Q: What does DFT-r2SCAN give for Zr4Co2In4Ga in P2/m?
A: The convex hull distance ΔE_hull is 33 meV/atom, the cohesive energy (E_coh) is 4.47 eV atom⁻¹, the N(EF) is 0.35 per eV per atom, the bare electronic specific heat coefficient γ is 9.0 mJ/(mol K²) and the mass per unit volume is 7.76 g/cc.